First-principles data

| formula | space group | functional | result |
|---|---|---|---|
| ScYS2 | Cm | HSE06 | conventional cell volume (8 atoms) 155.2 Å³ |
| stannite CuZn2GaSe4 | I-42m | r²SCAN | volume of the unit cell 356.3 Å³; number of formula units Z 2; volume per atom 22.27 Å³ |
| Bi3Ta12O36As | Cm | r2SCANh | unit cell volume (Z = 2) 1364 Å³; volume per atom 13.12 Å³ |
| gamma-CuBr | - | PBE | unit cell volume (8 atoms) 189.4 Å³ |
| Mo6Ta | R-3m | HSE06 | unit cell volume (hexagonal axes) 330.6 Å³; number of formula units Z 3 |
| In3Cu2Ir | C2/m | PET-OMat-S (machine-learned potential) | volume of the conventional unit cell (12 atoms) 206.7 Å³ |
| Ru2ZrSi2 | I4/mmm | MACE-MPA-0 (machine-learned potential) | volume of the unit cell 158.2 Å³; number of formula units Z 2 |
| Nb2TaN3 | P-62m | PBEsol | volume of the unit cell 63.91 Å³; number of formula units Z 1 |
| TaRuAu | I4mm | HISS | unit-cell volume 96.54 Å³; number of atoms in the cell 6 |
| Hf2SiGeO8 | Fmm2 | MACE-MPA-0 (machine-learned potential) | unit cell volume 1210 Å³; number of atoms in the cell 48 |
| zircon-type LuVO4 | I41/amd | PET-MAD-S 1.6 (machine-learned potential) | cell volume V 305.8 Å³; number of formula units Z 4 |
| AlScY2N4 | Pmm2 | LDA | unit cell volume (8 atoms) 110.3 Å³ |
| AsSeBr | P3m1 | rev-vdW-DF2 | unit cell volume (Z = 1) 77.33 Å³ |
| Al3Cu2 | P-3m1 | r²SCAN | cell volume V 72.70 Å³; number of formula units Z 1 |
| Nb2VCN2 | I4mm | PET-OMAD-S (machine-learned potential) | cell volume 121.5 Å³; number of formula units Z 2 |
| ZnMgSe2 | P6_3mc | AM05 | volume of the unit cell (8 atoms) 201.5 Å³ |